compound; symmetry; case; theory; result
Pb3ZnSTe2Se; Pm; -2.4% uniaxial strain along [001]; HSE06 hybrid DFT; "d_max from S to its first coordination shell 2.844 Å; average Poisson strain 0.721 %"
ordered GaSe0.5S0.5; Cm; -3% uniaxial strain along [100]; HSE06+D3; "d_max from S to its first coordination shell 2.368 Å; average Poisson strain 2.380 %"
C12H4I4Se2S4; P-1; at 4 GPa; r²SCAN+rVV10; "d_max from S to its first coordination shell 1.713 Å; relative volume change -13.55 %"